At the r²SCAN with spin-orbit coupling, by independent particles and with the shift to HSE06's gap level, Sr3Ga2O6 [I4/mmm] (gap: HSE06, wavelength: 589, thickness: 500) shows a difference in optical absorption threshold between polarizations including spin-orbit interaction of 0.39 eV, an absorption coefficient at 589 nm with SOC of 0 per μm, an upper limit of solar power conversion efficiency (PCE) for a 500 nm film with SOC included of 0.8 %, an independent-particle electronic dielectric constant ε_∞ with SOC of 3.56 and an Abbe number with SOC of 27.8.